Calculated properties

At the r2SCAN level, TaRh2 (space group Pnma, #62) shows a calculated energy gap of 0.0 eV. At the GW (G0W0 from r2SCAN) level, CaGe(PO4)2 (space group C2/c, #15) shows a calculated energy gap of 7.9 eV.